DFT results

MACE-MPA-0 (machine-learned potential) run on orthorhombic Mn5Ga intermetallic (Cmmm) (remark: doubtful: it relaxed to a cell whose proportions differ from the given one's by over 8%) finished: lowest optical phonon frequency at Γ (imaginary shown as negative) = 113.9 1/cm
r2SCAN run on rock-salt InP (Fm-3m), +0.5% (110) biaxial strain finished: lowest optical phonon frequency at Γ (imaginary shown as negative) = 146.3 1/cm